Calculated properties

With r2SCAN+rVV10, we obtain for RbPuI4 in C2/m a ΔHf of -1.49 eV/atom.
With optPBE-vdW, we obtain for CrPO5 in P4/n a V/N of 11.7 Å³/atom.
With r2SCAN+rVV10 with HSE06 band edges, we obtain for the trigonal ZrSe2(0001)/PuBr3-type DyCl3(021) interface (remark: 4f levels left out) a valence-band offset (film minus the substrate) of 2.56 eV and a conduction-band offset (film minus the substrate) of -1.38 eV.
With r2SCAN+U, we obtain for Ti2AlO4 in No. 82 a ΔHf of -3.07 eV/atom.
Calculations on SrN2 (strontium diazenide) in No. 139 with r²SCAN yield a one-dimensional rms displacement of Sr atoms at 0 K of 0.041 Å and a one-dimensional rms displacement of N atoms at 0 K of 0.065 Å.
Calculations on PdCaKF6 in No. 74 with r²SCAN yield a calculated energy gap of 1.62 eV.
Calculations on Ta3SeIBr6 in P3m1 with r2SCAN+rVV10 yield an energy above the ground-state hull of 2 meV per atom, a cohesion energy of 4.45 eV/atom, a crystal density of 7.02 g/cm^3 and a DFT+SOC formation energy of -0.982 eV/atom.
With HSE, we obtain for Ba vacancy in Ba2Sc2(B2O5)(BO3)2 in C2/c (remark: further charges may be stable) a (0/-) defect level above the top of the valence band of 0.73 eV, a (0/-) defect level below the bottom of the conduction band of 4.59 eV, a (-/2-) defect level above the top of the valence band of 0.84 eV and a (-/2-) defect level below the bottom of the conduction band of 4.47 eV.
With r2SCAN+U, we obtain for monoclinic cerium tantalate a principal component of the electric field gradient at the tantalum site of 10.2 ×10²¹ V/m², an asymmetry parameter of the electric field gradient at Ta of 0.61, a Ta quadrupolar coupling constant CQ (absolute value) of 782 MHz and a highest NQR transition frequency for Ta of 161 MHz.
Calculations on H on O's site in monoclinic HfO2 in P21/c (site 4e at 0.43 0.17 0.66) with r2SCAN with HSE06 band edges yield a number of unpaired electrons per defect of charge +1 of 0.00, a number of unpaired electrons per defect of charge 0 of 1 and a number of unpaired electrons per defect of charge -1 of 0.00.
With HSE, we obtain for Sr4Pt2Pd in R-3m a stiffness matrix element C33 of 59.94 GPa, a stiffness matrix element C44 of 25.65 GPa, a maximum zone-centre phonon frequency ω_max of the modelled cell of 138.1 1/cm, a ν_VRH of 0.292, a polycrystalline longitudinal sound velocity of 3.111 km/s and a vt (polycrystal) of 1.685 km/s.
With HSE, we obtain for C4H4N4O8 in No. 2 a calculated direct band gap of 5.29 eV and a calculated band gap including spin-orbit coupling of 5.26 eV.
Calculations on BaYBO4 in P21/m with r2SCAN shifted to the HSE06 gap yield a direct-transition absorption onset at α = 1 × 10⁴ cm⁻¹ of 6.37 eV, a calculated absorption edge offset above Eg of 0.16 eV, a direct-transition absorption onset at α = 10 × 10⁴ cm⁻¹ of 6.79 eV, an α_direct at λ = 589 nm of 0.00 per μm and an ideal PCE at 0.5 μm absorber thickness (direct transitions only) of 0.0 %.
With r²SCAN, we obtain for PdZrAs in No. 189 a bulk modulus B of 153 GPa.
With r2SCAN+rVV10, we obtain for C9H11FN2O3 in No. 2 a 24 component of the elastic stiffness tensor in Voigt notation of 1.1 GPa, a 25 component of the elastic stiffness tensor in Voigt notation of 1.2 GPa, a 26 component of the elastic stiffness tensor in Voigt notation of -0.5 GPa, a 34 component of the elastic stiffness tensor in Voigt notation of 8.1 GPa, a 35 component of the elastic stiffness tensor in Voigt notation of 7.1 GPa and a 36 component of the elastic stiffness tensor in Voigt notation of 2.8 GPa.
Calculations on Mg2Hf3Zn2 in Cmmm with r²SCAN yield a Bader volume averaged over Mg sites of 12.8 Å^3, a Bader volume averaged over Hf sites of 20.1 Å^3 and a Bader volume averaged over Zn sites of 27.6 Å^3.